Crystal	Space group	Theory	Result
Al1 Nb1 O6 Pb1 Sr1	F-43m, cubic	DFT-PBEsol	conventional cell volume 473.9 Å³; number of formula units Z 4
Cl4 Hf1	P2/c, monoclinic	PBE+D3(BJ)	unit-cell volume (Z = 2) 272.7 Å³; volume per atom 27.27 Å³